With r2SCAN meta-GGA, we obtain for Au4CdAs2 in #166 (remark: doubtful: it relaxed to a cell whose proportions differ from the given one's by over 8%) a unit cell volume (hexagonal axes, 21 atoms) of 409.6 Å³.

With r2SCAN meta-GGA, we obtain for Cu3Sr2O5 in #65 a unit cell volume (Z = 2) of 262.8 Å³ and a volume per atom of 13.14 Å³.

With r2SCAN+rVV10, we obtain for CuAu2Sc3 in #164 a unit cell volume of 221.3 Å³ and a number of atoms in the cell of 12.

Calculations on Pd5Si3 in Amm2 with r2SCAN meta-GGA yield a unit cell volume of 246.1 Å³ and a number of atoms in the cell of 16.

Calculations on PS2 in #12 with rev-vdW-DF2 yield a unit cell volume of 228.8 Å³ and a number of formula units Z of 4.

With r2SCAN meta-GGA, we obtain for GeSi7C2 in #44 a unit cell volume of 315.4 Å³, a number of formula units Z of 2 and a volume per atom of 15.77 Å³.

With HSEsol, we obtain for Ta6Nb in R-3 a unit cell volume (hexagonal axes, 21 atoms) of 371.8 Å³ and a volume per atom of 17.70 Å³.

Calculations on SnMnSr4O8 in #123 with r2SCAN+U yield a unit cell volume of 194.3 Å³ and a number of formula units Z of 1.

Calculations on PdNiNd2O5 in #76 with r2SCAN meta-GGA yield a unit cell volume of 468.7 Å³, a number of formula units Z of 4 and a volume per atom of 13.02 Å³.

Calculations on La4Ge5Si2 in #10 with r2SCAN meta-GGA yield a unit cell volume of 262.5 Å³ and a number of atoms in the cell of 11.

With r2SCAN meta-GGA, we obtain for Au2BaO2 in #141 a unit cell volume of 383.0 Å³ and a number of formula units Z of 4.

Calculations on Mo2Ge2C in #194 with r2SCAN meta-GGA yield a unit cell volume (Z = 2) of 147.1 Å³.

With r2SCAN meta-GGA, we obtain for cubic Laves phase lanthanum dialuminide in #227 a unit cell volume of 537.6 Å³, a number of atoms in the cell of 24 and a volume per atom of 22.40 Å³.

With PET-OMat-S (machine-learned potential), we obtain for GaInN2 in #156 a unit cell volume (12 atoms) of 166.8 Å³ and a volume per atom of 13.90 Å³.

Calculations on Sr2CdTeO6 in C2/m with DFT (PBEsol) yield a unit cell volume of 275.4 Å³ and a number of formula units Z of 2.

With SevenNet-l3i5 (machine-learned potential), we obtain for PdPtCoY4 in #10 a unit cell volume (Z = 2) of 329.2 Å³.

With HSE06 hybrid DFT, we obtain for AlRuTaTi in #47 a unit cell volume of 61.41 Å³ and a number of formula units Z of 1.

With r2SCAN+rVV10, we obtain for Mo3W3K2Te6 in #6 a unit cell volume (14 atoms) of 370.6 Å³.

Calculations on SnGa2Mg3 in #123 with r2SCAN meta-GGA yield a unit cell volume of 121.5 Å³, a number of formula units Z of 1 and a volume per atom of 20.25 Å³.

Calculations on AlSc2Si2 in #71 with DFT (PBEsol) yield a unit cell volume (Z = 2) of 171.7 Å³.

With LAK, we obtain for Ca2HfOS3 in Immm a unit cell volume of 297.2 Å³ and a number of atoms in the cell of 14.

Calculations on AlSc7N8 in #166 with r2SCAN meta-GGA yield a unit cell volume (hexagonal axes) of 527.0 Å³, a number of formula units Z of 3 and a volume per atom of 10.98 Å³.

With HSEsol, we obtain for In8ZnY7Te16 in #8 a unit cell volume of 2042 Å³ and a number of formula units Z of 2.

Calculations on B2O3 in P-6 with r2SCANh yield a unit cell volume (35 atoms) of 476.3 Å³.